Simulation summary

double perovskite barium indium niobate, n-type carriers; r2SCAN + SOC; Seebeck coefficient S at T = 600 K and doping concentration 1e+18 cm⁻³ -808 μV/K; Seebeck coefficient S at T = 600 K and doping concentration 1e+19 cm⁻³ -610 μV/K; Seebeck coefficient S at T = 600 K and doping concentration 1e+20 cm⁻³ -412 μV/K; Seebeck coefficient S at T = 600 K and doping concentration 1e+21 cm⁻³ -216 μV/K
orthorhombic BaLaAgSeS<sub>2</sub> (Cmcm, orthorhombic), n-type carriers; HSE06 + SOC; Seebeck coefficient S at T = 600 K and doping concentration 1e+18 cm⁻³ -563 μV/K; Seebeck coefficient S at T = 600 K and doping concentration 1e+19 cm⁻³ -366 μV/K; Seebeck coefficient S at T = 600 K and doping concentration 1e+20 cm⁻³ -179 μV/K; Seebeck coefficient S at T = 600 K and doping concentration 1e+21 cm⁻³ -53 μV/K
tetragonal LiBaZr<sub>2</sub>F<sub>11</sub> (I4/m, tetragonal), n-type carriers; r2SCAN + SOC (remark: The electrons are so heavy that they may hop rather than move in bands, which the calculation assumes); Seebeck coefficient S at T = 600 K and doping concentration 1e+18 cm⁻³ -838 μV/K; Seebeck coefficient S at T = 600 K and doping concentration 1e+19 cm⁻³ -639 μV/K; Seebeck coefficient S at T = 600 K and doping concentration 1e+20 cm⁻³ -441 μV/K; Seebeck coefficient S at T = 600 K and doping concentration 1e+21 cm⁻³ -241 μV/K
tetragonal Ba<sub>4</sub>BiSbO (I4mm, tetragonal), n-type carriers; r2SCAN + SOC (remark: The undoped crystal's own electrons and holes change the coefficient by 10 μV/K or more up to 10¹⁸ per cm³ at 900 K, and the second set's often at heavier doping and lower temperature too. Those values hang on the gap, and on giving electrons and holes the same relaxation time. r2SCAN usually makes a gap too narrow. HSE06 gives these bands a gap of 0.70 eV); Seebeck coefficient S at T = 600 K and doping concentration 1e+18 cm⁻³ -421 μV/K; Seebeck coefficient S at T = 600 K and doping concentration 1e+19 cm⁻³ -239 μV/K; Seebeck coefficient S at T = 600 K and doping concentration 1e+20 cm⁻³ -99 μV/K; Seebeck coefficient S at T = 600 K and doping concentration 1e+21 cm⁻³ -67 μV/K
Ca2(CO3)F2 (Pbcn), electrons; HSE06 + SOC; Seebeck coefficient S at T = 600 K and doping concentration 1e+18 cm⁻³ -787 μV/K; Seebeck coefficient S at T = 600 K and doping concentration 1e+19 cm⁻³ -589 μV/K; Seebeck coefficient S at T = 600 K and doping concentration 1e+20 cm⁻³ -390 μV/K; Seebeck coefficient S at T = 600 K and doping concentration 1e+21 cm⁻³ -191 μV/K
A-type yttria, n-type carriers; r2SCAN + SOC; Seebeck coefficient S at T = 600 K and doping concentration 1e+18 cm⁻³ -623 μV/K; Seebeck coefficient S at T = 600 K and doping concentration 1e+19 cm⁻³ -425 μV/K; Seebeck coefficient S at T = 600 K and doping concentration 1e+20 cm⁻³ -234 μV/K; Seebeck coefficient S at T = 600 K and doping concentration 1e+21 cm⁻³ -99 μV/K
monoclinic lithium orthotantalate (Li<sub>3</sub>TaO<sub>4</sub>) (P2/c, monoclinic), holes; HSE06 + SOC; Seebeck coefficient S at T = 600 K and doping concentration 1e+18 cm⁻³ 813 μV/K; Seebeck coefficient S at T = 600 K and doping concentration 1e+19 cm⁻³ 615 μV/K; Seebeck coefficient S at T = 600 K and doping concentration 1e+20 cm⁻³ 418 μV/K; Seebeck coefficient S at T = 600 K and doping concentration 1e+21 cm⁻³ 230 μV/K
trigonal Mg<sub>2</sub>Ga<sub>2</sub>Se<sub>2</sub>S<sub>3</sub> (P-3m1, trigonal), holes; r2SCAN + SOC; Seebeck coefficient S at T = 600 K and doping concentration 1e+18 cm⁻³ 708 μV/K; Seebeck coefficient S at T = 600 K and doping concentration 1e+19 cm⁻³ 510 μV/K; Seebeck coefficient S at T = 600 K and doping concentration 1e+20 cm⁻³ 313 μV/K; Seebeck coefficient S at T = 600 K and doping concentration 1e+21 cm⁻³ 120 μV/K
triclinic CaZnSi<sub>3</sub>O<sub>8</sub> (P-1, triclinic), holes; HSE06 + SOC (remark: The holes are so heavy that they may hop rather than move in bands, which the calculation assumes); Seebeck coefficient S at T = 600 K and doping concentration 1e+18 cm⁻³ 778 μV/K; Seebeck coefficient S at T = 600 K and doping concentration 1e+19 cm⁻³ 580 μV/K; Seebeck coefficient S at T = 600 K and doping concentration 1e+20 cm⁻³ 382 μV/K; Seebeck coefficient S at T = 600 K and doping concentration 1e+21 cm⁻³ 182 μV/K
KMgPO4·H2O (Pmn21), electrons; HSE06 + SOC; Seebeck coefficient S at T = 600 K and doping concentration 1e+18 cm⁻³ -488 μV/K; Seebeck coefficient S at T = 600 K and doping concentration 1e+19 cm⁻³ -292 μV/K; Seebeck coefficient S at T = 600 K and doping concentration 1e+20 cm⁻³ -119 μV/K
cubic TiRuRhAl (F-43m, cubic), holes; r2SCAN + SOC (remark: The undoped crystal's own electrons and holes change the coefficient by 10 μV/K or more up to 10¹⁹ per cm³ at 300 K, up to 10²⁰ at 600 K and up to 10²⁰ at 900 K, and the second set's often at heavier doping and lower temperature too. Those values, of which some even have their sign reversed, hang on the gap, and on giving electrons and holes the same relaxation time. HSE06 gives these bands a gap of 0.45 eV); Seebeck coefficient S at T = 600 K and doping concentration 1e+18 cm⁻³ -19 μV/K; Seebeck coefficient S at T = 600 K and doping concentration 1e+19 cm⁻³ 0 μV/K; Seebeck coefficient S at T = 600 K and doping concentration 1e+20 cm⁻³ 104 μV/K; Seebeck coefficient S at T = 600 K and doping concentration 1e+21 cm⁻³ 52 μV/K
Mg2Zn3SeS4 (I-4m2), holes; r2SCAN + SOC; Seebeck coefficient S at T = 600 K and doping concentration 1e+18 cm⁻³ 743 μV/K; Seebeck coefficient S at T = 600 K and doping concentration 1e+19 cm⁻³ 545 μV/K; Seebeck coefficient S at T = 600 K and doping concentration 1e+20 cm⁻³ 350 μV/K; Seebeck coefficient S at T = 600 K and doping concentration 1e+21 cm⁻³ 169 μV/K
hexagonal PrAgSn (P6<sub>3</sub>mc, hexagonal), n-type carriers; r2SCAN + SOC (remark: The undoped crystal's own electrons and holes change the coefficient by 10 μV/K or more up to 10²¹ per cm³ at 300 K, up to 10²¹ at 600 K and up to 10²¹ at 900 K, and the second set's often at heavier doping and lower temperature too. Those values hang on the overlap, and on giving electrons and holes the same relaxation time. r2SCAN can close a real gap. In the DFT code and without spin-orbit coupling, HSE06 gives these bands no gap); Seebeck coefficient S at T = 600 K and doping concentration 1e+18 cm⁻³ -30 μV/K; Seebeck coefficient S at T = 600 K and doping concentration 1e+19 cm⁻³ -31 μV/K; Seebeck coefficient S at T = 600 K and doping concentration 1e+20 cm⁻³ -34 μV/K; Seebeck coefficient S at T = 600 K and doping concentration 1e+21 cm⁻³ -42 μV/K
BaY2F8 (C2/m), electrons; r2SCAN + SOC; Seebeck coefficient S at T = 600 K and doping concentration 1e+18 cm⁻³ -666 μV/K; Seebeck coefficient S at T = 600 K and doping concentration 1e+19 cm⁻³ -468 μV/K; Seebeck coefficient S at T = 600 K and doping concentration 1e+20 cm⁻³ -280 μV/K; Seebeck coefficient S at T = 600 K and doping concentration 1e+21 cm⁻³ -132 μV/K
rhombohedral ZnGeAsP (R3m, rhombohedral), holes; r2SCAN + SOC (remark: The undoped crystal's own electrons and holes change the coefficient by 10 μV/K or more up to 10²⁰ per cm³ at 300 K, up to 10²⁰ at 600 K and up to 10²⁰ at 900 K, and the second set's often at heavier doping and lower temperature too. Those values, of which some even have their sign reversed, hang on the overlap, and on giving electrons and holes the same relaxation time. r2SCAN can close a real gap. HSE06 gives these bands a gap of 0.04 eV); Seebeck coefficient S at T = 600 K and doping concentration 1e+18 cm⁻³ -72 μV/K; Seebeck coefficient S at T = 600 K and doping concentration 1e+19 cm⁻³ -61 μV/K; Seebeck coefficient S at T = 600 K and doping concentration 1e+20 cm⁻³ 45 μV/K; Seebeck coefficient S at T = 600 K and doping concentration 1e+21 cm⁻³ 61 μV/K
tetragonal double perovskite strontium zinc tungstate, n-type carriers; r2SCAN + SOC; Seebeck coefficient S at T = 600 K and doping concentration 1e+18 cm⁻³ -792 μV/K; Seebeck coefficient S at T = 600 K and doping concentration 1e+19 cm⁻³ -593 μV/K; Seebeck coefficient S at T = 600 K and doping concentration 1e+20 cm⁻³ -396 μV/K; Seebeck coefficient S at T = 600 K and doping concentration 1e+21 cm⁻³ -204 μV/K
rhombohedral Cs<sub>2</sub>KAl<sub>3</sub>F<sub>12</sub> (R-3m, rhombohedral), n-type carriers; HSE06 + SOC; Seebeck coefficient S at T = 600 K and doping concentration 1e+18 cm⁻³ -492 μV/K; Seebeck coefficient S at T = 600 K and doping concentration 1e+19 cm⁻³ -297 μV/K; Seebeck coefficient S at T = 600 K and doping concentration 1e+20 cm⁻³ -123 μV/K
CdZn2O3 (Cc), electrons; HSE06 + SOC; Seebeck coefficient S at T = 600 K and doping concentration 1e+18 cm⁻³ -387 μV/K; Seebeck coefficient S at T = 600 K and doping concentration 1e+19 cm⁻³ -199 μV/K; Seebeck coefficient S at T = 600 K and doping concentration 1e+20 cm⁻³ -65 μV/K
trigonal AgAsTeO<sub>6</sub> (P-31c, trigonal), holes; r2SCAN + SOC (remark: The undoped crystal's own electrons and holes change the coefficient by 10 μV/K or more up to 10¹⁸ per cm³ at 600 K and up to 10¹⁹ at 900 K, and the second set's often at heavier doping and lower temperature too. Those values, of which some even have their sign reversed, hang on the gap, and on giving electrons and holes the same relaxation time. r2SCAN usually makes a gap too narrow. HSE06 gives these bands a gap of 2.06 eV); Seebeck coefficient S at T = 600 K and doping concentration 1e+18 cm⁻³ 778 μV/K; Seebeck coefficient S at T = 600 K and doping concentration 1e+19 cm⁻³ 616 μV/K; Seebeck coefficient S at T = 600 K and doping concentration 1e+20 cm⁻³ 418 μV/K; Seebeck coefficient S at T = 600 K and doping concentration 1e+21 cm⁻³ 217 μV/K
BaYGaS4 (P21/m), electrons; r2SCAN + SOC; Seebeck coefficient S at T = 600 K and doping concentration 1e+18 cm⁻³ -530 μV/K; Seebeck coefficient S at T = 600 K and doping concentration 1e+19 cm⁻³ -334 μV/K; Seebeck coefficient S at T = 600 K and doping concentration 1e+20 cm⁻³ -152 μV/K; Seebeck coefficient S at T = 600 K and doping concentration 1e+21 cm⁻³ -38 μV/K
monoclinic SrZrSi<sub>2</sub>O<sub>7</sub> (P2<sub>1</sub>/c, monoclinic), holes; HSE06 + SOC (remark: The holes are so heavy that they may hop rather than move in bands, which the calculation assumes); Seebeck coefficient S at T = 600 K and doping concentration 1e+18 cm⁻³ 745 μV/K; Seebeck coefficient S at T = 600 K and doping concentration 1e+19 cm⁻³ 546 μV/K; Seebeck coefficient S at T = 600 K and doping concentration 1e+20 cm⁻³ 348 μV/K; Seebeck coefficient S at T = 600 K and doping concentration 1e+21 cm⁻³ 154 μV/K
chalcopyrite zinc tin arsenide, holes; HSE06 + SOC; Seebeck coefficient S at T = 600 K and doping concentration 1e+18 cm⁻³ 536 μV/K; Seebeck coefficient S at T = 600 K and doping concentration 1e+19 cm⁻³ 342 μV/K; Seebeck coefficient S at T = 600 K and doping concentration 1e+20 cm⁻³ 170 μV/K; Seebeck coefficient S at T = 600 K and doping concentration 1e+21 cm⁻³ 70 μV/K
rhombohedral InGaO<sub>2</sub> (R-3m, rhombohedral), n-type carriers; HSE06 + SOC; Seebeck coefficient S at T = 600 K and doping concentration 1e+18 cm⁻³ 93 μV/K; Seebeck coefficient S at T = 600 K and doping concentration 1e+19 cm⁻³ 68 μV/K; Seebeck coefficient S at T = 600 K and doping concentration 1e+20 cm⁻³ -131 μV/K; Seebeck coefficient S at T = 600 K and doping concentration 1e+21 cm⁻³ -74 μV/K
monoclinic Cu<sub>3</sub>AsSeS<sub>3</sub> (Cm, monoclinic), holes; r2SCAN + SOC (remark: The undoped crystal's own electrons and holes change the coefficient by 10 μV/K or more up to 10²⁰ per cm³ at 300 K, up to 10²¹ at 600 K and up to 10²¹ at 900 K, and the second set's often at heavier doping and lower temperature too. Those values hang on the overlap, and on giving electrons and holes the same relaxation time. r2SCAN can close a real gap. HSE06 gives these bands a gap of 0.39 eV); Seebeck coefficient S at T = 600 K and doping concentration 1e+18 cm⁻³ 45 μV/K; Seebeck coefficient S at T = 600 K and doping concentration 1e+19 cm⁻³ 47 μV/K; Seebeck coefficient S at T = 600 K and doping concentration 1e+20 cm⁻³ 65 μV/K; Seebeck coefficient S at T = 600 K and doping concentration 1e+21 cm⁻³ 96 μV/K